DFT results

[DD-RSH-CAM with spin-orbit coupling] pyrite-type magnesium ditelluride: calculated DD-RSH-CAM direct–fundamental gap difference E_g,dir − E_g = 0.00 eV
[DD-RSH-CAM] calcium monoaluminate in P6₃22: calculated DD-RSH-CAM direct–fundamental gap difference E_g,dir − E_g = 0.27 eV